Calculated properties

With r2SCAN meta-GGA, we obtain for Zr<sub>3</sub>Pd<sub>2</sub>ZnAl<sub>3</sub> [P-62m] a L* value of 79, a CIE a* of 2, a colour coordinate b* of 0.00 and a C*<sub>ab</sub> of 2.
With r2SCAN meta-GGA, we obtain for Ca<sub>5</sub>Ge<sub>2</sub>Si [I4/mcm] a nearest-neighbour Ge–Ge distance of 2.55 Å, a Ca–Ge nearest-neighbor distance of 3.02 Å and a Ca–Si nearest-neighbor distance of 3.26 Å.
Calculations on BaPb<sub>3</sub> [R-3m] (under uniaxial strain of +0.75% in the [0001] direction) with PET-MAD-S 1.6 (machine-learned potential) yield a volume per atom of 34.4 Å3/atom.
With r2SCAN meta-GGA, we obtain for CaScAu<sub>2</sub>Pb<sub>2</sub> [P-3m1] a formation energy per atom of -0.57 eV per atom.